Calculated properties

We ran r2SCAN on CeGdO₂S (space group P3m1) and found that its energy above hull is 10 meV/atom, its cohesive energy is 6.72 eV/atom and its density is 6.64 g/cm³.

We ran r2SCAN on Ga8BiAs7 (space group F-43m) and found that its energy above hull is 37 meV/atom, its cohesive energy is 3.18 eV/atom, its density is 5.63 g/cm³, its formation energy with spin-orbit coupling is -0.359 eV/atom and its states at Fermi level with spin-orbit coupling is 0.004 per eV per atom.

When CsLaMnTe3 (space group Cmcm) is calculated with r2SCAN+rVV10, the energy above hull is 11 meV/atom, the cohesive energy is 4.04 eV/atom, the density is 5.06 g/cm³ and the formation energy with spin-orbit coupling is -1.374 eV/atom.

When Li₂PbBeO₄ (space group I-4) is calculated with r2SCAN, the energy above hull is 58 meV/atom, the cohesive energy is 4.52 eV/atom, the density is 5.71 g/cm³ and the formation energy with spin-orbit coupling is -1.851 eV/atom.

When Ca₆NiSb₂ (space group P-62m) is calculated with r2SCAN+rVV10, the energy above hull is 72 meV/atom, the cohesive energy is 3.30 eV/atom, the density is 3.41 g/cm³ and the formation energy with spin-orbit coupling is -0.660 eV/atom.

When orthorhombic ilvaite (CaFe₃Si₂O₈(OH)) is calculated with r2SCAN+U, the energy above hull is 0.0 meV/atom and the density is 4.04 g/cm³. When CaFe3Si2O8(OH) (Pnma) is measured, the density is 4.1 g/cm³ (ilvaite).

We ran r2SCAN+U on BaMgCrF₇ (space group P2₁/c) and found that its energy above hull is 8 meV/atom and its density is 4.46 g/cm³.

When ordered Rb₀.₂₅K₀.₇₅H (space group Pm-3m) is calculated with r2SCAN, the energy above hull is 7 meV/atom, the cohesive energy is 1.86 eV/atom and the density is 1.80 g/cm³.

We ran r2SCAN+U on CaNi₂PaO₆ (space group P2₁) and found that its energy above hull is 218 meV/atom, its density is 6.33 g/cm³ and its formation energy with spin-orbit coupling is -2.420 eV/atom.

When Na₃UTe₄ (space group P2/c) is calculated with r2SCAN+rVV10, the energy above hull is 21 meV/atom, the cohesive energy is 3.46 eV/atom, the density is 5.37 g/cm³ and the formation energy with spin-orbit coupling is -1.048 eV/atom.

We ran r2SCAN+rVV10 on Au₂TiTe₃ (space group C2/m) and found that its energy above hull is 67 meV/atom, its cohesive energy is 3.72 eV/atom, its density is 8.94 g/cm³ and its formation energy with spin-orbit coupling is -0.370 eV/atom.

We ran r2SCAN+rVV10 on Cs₃NpBr₆ (space group P2₁/c) and found that its energy above hull is 37 meV/atom, its cohesive energy is 3.63 eV/atom, its density is 4.28 g/cm³ and its formation energy with spin-orbit coupling is -1.985 eV/atom.

When VP₄ (space group C2/c) is calculated with r2SCAN, the energy above hull is 0.0 meV/atom, the cohesive energy is 4.09 eV/atom and the density is 3.51 g/cm³.

When Rb₄CeU₃Te₈ (space group R-3m) is calculated with r2SCAN+rVV10, the energy above hull is 0.0 meV/atom, the cohesive energy is 4.21 eV/atom, the density is 5.88 g/cm³ and the formation energy with spin-orbit coupling is -1.309 eV/atom.

We ran r2SCAN+rVV10 on UTe2Br2 (space group P-1) and found that its energy above hull is 32 meV/atom, its cohesive energy is 3.93 eV/atom, its density is 6.18 g/cm³ and its formation energy with spin-orbit coupling is -1.124 eV/atom.

We ran r2SCAN+U on CaNiAs₂O₇ (space group P2₁/c) and found that its energy above hull is 19 meV/atom and its density is 4.20 g/cm³.

We ran r2SCAN+rVV10 on C₁₂H₁₀CuIN₆ (space group P-1) and found that its energy above hull is 248 meV/atom, its cohesive energy is 4.97 eV/atom, its density is 2.27 g/cm³ and its formation energy with spin-orbit coupling is 0.039 eV/atom.

When K₂Sb₄O₇ (space group C2/c) is calculated with r2SCAN, the energy above hull is 19 meV/atom, the cohesive energy is 4.00 eV/atom, the density is 4.23 g/cm³ and the formation energy with spin-orbit coupling is -1.545 eV/atom.

We ran r2SCAN on Cs₂KCdF₅ (space group Immm) and found that its energy above hull is 81 meV/atom, its cohesive energy is 3.59 eV/atom and its density is 4.37 g/cm³.

When Y₃Ga₅HfO₁₄ (space group P321) is calculated with r2SCAN, the energy above hull is 75 meV/atom, the cohesive energy is 6.03 eV/atom, the density is 5.97 g/cm³ and the formation energy with spin-orbit coupling is -2.873 eV/atom.

When MnPO₄ (space group Pnma) is calculated with r2SCAN+U, the energy above hull is 16 meV/atom and the density is 3.60 g/cm³. In experiments on MnPO4 (Pnma), the density is 3.4 g/cm³ (purpurite).

When RbCuVCl₆ (space group C2) is calculated with r2SCAN+U+rVV10, the energy above hull is 39 meV/atom and the density is 2.80 g/cm³.

We ran r2SCAN on Na₂Mg₂AsP (space group P4mm) and found that its energy above hull is 5 meV/atom, its cohesive energy is 2.75 eV/atom and its density is 2.51 g/cm³.

When Tl2Hf(BO3)2 (space group R-3m) is calculated with r2SCAN+rVV10, the energy above hull is 0.0 meV/atom, the cohesive energy is 6.24 eV/atom, the density is 7.67 g/cm³ and the formation energy with spin-orbit coupling is -2.469 eV/atom.

We ran r2SCAN on Na₂TeO₄ (space group Pbcn) and found that its energy above hull is 0.0 meV/atom, its cohesive energy is 3.81 eV/atom, its density is 4.34 g/cm³ and its formation energy with spin-orbit coupling is -1.545 eV/atom. In experiments on it, the density is 4.28 g/cm³ (orthorhombic, measured density). In experiments on Na2TeO4 (phase not stated), the formation enthalpy is -313 kcal/mol (298 K).

When Sr₂ZnTeS₅ (space group Cmc2₁) is calculated with r2SCAN, the energy above hull is 52 meV/atom, the cohesive energy is 3.73 eV/atom, the density is 4.08 g/cm³ and the formation energy with spin-orbit coupling is -1.268 eV/atom.

We ran r2SCAN on KNO₃-IV and found that its energy above hull is 0.0 meV/atom, its cohesive energy is 3.89 eV/atom and its density is 2.40 g/cm³. When it is measured, the cohesive energy is 1804.1 kJ/mol (298 K) and the density is 2.109 g/cm³ (specific gravity).

We ran r2SCAN on NiSc₇Cl₁₂ (space group R-3) and found that its energy above hull is 0.0 meV/atom, its cohesive energy is 4.51 eV/atom and its density is 2.88 g/cm³.

We ran r2SCAN+U+rVV10 on Cs₃TlMn₂Br₈ (space group P-3m1) and found that its energy above hull is 79 meV/atom, its density is 4.09 g/cm³ and its formation energy with spin-orbit coupling is -1.510 eV/atom.

We ran r2SCAN on RbKGa₃ (space group I4/mmm) and found that its energy above hull is 2 meV/atom, its cohesive energy is 2.24 eV/atom and its density is 3.89 g/cm³.

We ran r2SCAN+rVV10 on NaGe₃SbTe₅ (space group R3m) and found that its energy above hull is 30 meV/atom, its cohesive energy is 3.09 eV/atom, its density is 5.84 g/cm³ and its formation energy with spin-orbit coupling is -0.220 eV/atom.

When BrF₂ (space group P1) is calculated with r2SCAN+rVV10, the energy above hull is 65 meV/atom, the cohesive energy is 1.87 eV/atom and the density is 3.41 g/cm³.